- FeGa2Al6 in P-62m, No. 189: r2SCAN meta-GGA cell volume V (Z = 1) 138.9 Å³, volume per atom 15.43 Å³
- KNaYScSe4 in P2/m: PET-OMAD-S (machine-learned potential) cell volume V (8 atoms) 204.9 Å³
- fcc titanium: r2SCAN meta-GGA unit-cell volume 69.45 Å³, number of atoms in the cell 4
- RuPdAs in F-43m, No. 216: SOGGA unit-cell volume 184.8 Å³, number of formula units Z 4